formula; space group; system; theory; remark; result
AuIn2; Fm-3m, cubic; +1.6% uniaxial strain along [111], other dimensions held; HISS; without LO-TO splitting; maximum zone-center phonon frequency (no LO-TO splitting) 119 cm⁻¹
CsNiO2; C2/m; (110) surface; r²SCAN; -; E_vac − E_VBM 3.00 eV
Zr2IrCo3; R-3m, rhombohedral; -; HSE; -; lowest optical phonon frequency at Γ (imaginary shown as negative) 40.03 cm⁻¹
CaAl2S4; Cccm, orthorhombic; -; r²SCAN; -; max. polar LO freq. 523 cm⁻¹